KAg2AsO4 (space group I-42m) was studied in DFT-PBE, where its conventional cell volume (16 atoms) equals 258.7 Å³ and its volume per atom equals 16.17 Å³.
Cr2F5 (space group C2/c) was studied in r2SCAN+U+rVV10, where its conventional cell volume (28 atoms) equals 348.0 Å³.
Within DFT-r2SCAN, Pd7ZnP2Te2 (space group I4/mmm) is found to have a conventional cell volume of 433.4 Å³, a number of formula units Z of 2 and a volume per atom of 18.06 Å³.
antifluorite Li2Te (space group Fm-3m) was studied in DFT-HSE06, where its conventional cell volume equals 271.3 Å³ and its number of atoms in the cell equals 12.
NbTa3C2 (space group C2/m) was studied in DFT-r2SCAN, where its conventional cell volume equals 333.8 Å³ and its number of formula units Z equals 4.
Ca2ZnN2 (space group I4/mmm) was studied in SevenNet-l3i5 (machine-learned potential), where its conventional cell volume equals 163.5 Å³ and its number of atoms in the cell equals 10.
HfTaNbC3 (space group Imm2) was studied in PET-MAD-S 1.6 (machine-learned potential), where its conventional cell volume equals 138.0 Å³ and its number of formula units Z equals 2.
Within PBE+D3(BJ), LaIn3 (space group Pm-3m) is found to have a conventional cell volume (Z = 1) of 105.7 Å³.
Li16Tl15Zn16CrS32 (space group P1) was studied in DFT-r2SCAN, where its conventional cell volume equals 1671 Å³, its number of formula units Z equals 1 and its volume per atom equals 20.89 Å³.
CaInNH2 (space group P-6m2) was studied in rev-vdW-DF2, where its conventional cell volume (Z = 1) equals 98.86 Å³.
CsFeZrF7 (space group Cmcm) was studied in r2SCAN+U, where its conventional cell volume (40 atoms) equals 619.2 Å³.
Within PET-OMat-S (machine-learned potential), Ru2NiAl3 (space group Pmmm) is found to have a conventional cell volume (Z = 2) of 156.8 Å³ and a volume per atom of 13.07 Å³.
Ga2Te3 (space group Cc) was studied in r2SCAN+rVV10, where its conventional cell volume equals 628.8 Å³ and its number of atoms in the cell equals 20.
WTaNbMo3 (space group Cmm2) was studied in DFT-HSE06, where its conventional cell volume equals 194.3 Å³ and its number of formula units Z equals 2.
rock-salt CsBr (space group Fm-3m) was studied in DFT-r2SCAN, where its conventional cell volume (8 atoms) equals 392.0 Å³.
Within DFT-PBE, Ta2Nb2CuAgAl10 (space group I4/mmm) is found to have a conventional cell volume (Z = 2) of 519.6 Å³.